HSE06 hybrid DFT gives SeOCl2 (space group P21/c) a theoretical bandgap of 4.34 eV. HSE06 hybrid DFT gives the (110) surface of CoPt5Cu4 (space group P4/mmm) (7.7 Å film) a theoretical bandgap of 0.00 eV. HSEsol+SOC gives Mo4Ni3 intermetallic (space group P6/mmm) a theoretical bandgap of 0.00 eV. SCAN gives the strontium aluminum telluride SrAl2Te4 (space group I422) a theoretical bandgap of 1.90 eV.